{"compound": "NaLaBe2H8", "space_group": "P-3", "method": "r2SCAN shifted to the HSE06 gap", "refractive index at long wavelengths": 1.87, "electronic permittivity": 3.48, "refractive index at 589 nm": 1.93, "birefringence at long wavelengths": 0.035, "birefringence at 589 nm": 0.050, "Abbe number": 20}
{"compound": "alpha-cadmium chromate", "method": "r2SCAN shifted to the HSE06 gap", "refractive index at long wavelengths": 2.10, "electronic permittivity": 4.41, "refractive index at 589 nm": 2.19, "birefringence at long wavelengths": 0.023, "birefringence at 589 nm": 0.028, "Abbe number": 15}
{"compound": "monoclinic Cl₅CuNaSc", "space_group": "C2/c, no. 15", "method": "r2SCAN shifted to the HSE06 gap", "refractive index at long wavelengths": 1.84, "electronic permittivity": 3.38, "refractive index at 589 nm": 1.91, "birefringence at long wavelengths": 0.084, "birefringence at 589 nm": 0.118, "Abbe number": 13}
{"compound": "monoclinic B₂Mg₃MnO₈", "space_group": "C2/m, no. 12", "method": "r2SCAN+U shifted to the HSE06 gap", "refractive index at long wavelengths": 1.99, "electronic permittivity": 3.97, "refractive index at 589 nm": 2.13, "birefringence at long wavelengths": 0.124, "birefringence at 589 nm": 0.190, "Abbe number": 7.3}
{"compound": "tetragonal FeGa₂O₄", "space_group": "I4₁/amd, no. 141", "method": "r2SCAN+U shifted to the HSE06 gap", "refractive index at long wavelengths": 1.93, "electronic permittivity": 3.74, "refractive index at 589 nm": 1.97, "birefringence at long wavelengths": 0.015, "birefringence at 589 nm": 0.017, "onset of direct absorption at 1 per μm [eV]": 3.57}
{"compound": "triclinic Co₃Mn₃Nb₂O₁₆", "space_group": "P1, no. 1", "method": "r2SCAN+U shifted to the HSE06 gap", "refractive index at long wavelengths": 2.50, "electronic permittivity": 6.24, "refractive index at 589 nm": 2.69, "birefringence at long wavelengths": 0.147, "birefringence at 589 nm": 0.185, "onset of direct absorption at 1 per μm [eV]": 2.67}
{"compound": "rhombohedral NaSScSe", "space_group": "R3m, no. 160", "method": "r2SCAN shifted to the HSE06 gap", "refractive index at long wavelengths": 2.40, "electronic permittivity": 5.74, "refractive index at 589 nm": 2.57, "birefringence at long wavelengths": 0.184, "birefringence at 589 nm": 0.265, "onset of direct absorption at 1 per μm [eV]": 3.22}
{"compound": "rhombohedral copper chromium diselenide", "space_group": "R3m, no. 160", "method": "r2SCAN shifted to the HSE06 gap", "refractive index at long wavelengths": 3.37, "electronic permittivity": 11.4, "refractive index at 589 nm": 4.07, "birefringence at long wavelengths": 0.104, "birefringence at 589 nm": 0.294, "onset of direct absorption at 1 per μm [eV]": 1.68}